{"compound": "tetragonal Hf₂TiVMo₈", "space_group": "P4̄m2", "method": "DFT (r2SCAN)", "unit cell volume (12 atoms) [Å³]": 206.6}
{"compound": "hexagonal TiMo₃Se₈", "space_group": "P6̄m2", "method": "rev-vdW-DF2", "unit cell volume (Z = 1) [Å³]": 249.5}